DFT results

When Sc5CoCu2 [Pbam] is calculated with DFT-r2SCAN, the net moment is 0.09 μB/formula unit. When scandium manganese tin carbide (ScMn5Sn2C2) [I4/mmm] is calculated with DFT-PBE (remark: another spin order may be lower), the total magnetic moment is 15.37 μB/formula unit. We ran r2SCAN+U+rVV10 on rubidium nickel oxide (Rb2Ni3O7) [P-1] and found that its net magnetic moment is 0.00 μB/formula unit. We ran DFT-r2SCAN on Li2SiS3 [Cmc21] and found that its magnetic moment is 0.00 μB/formula unit.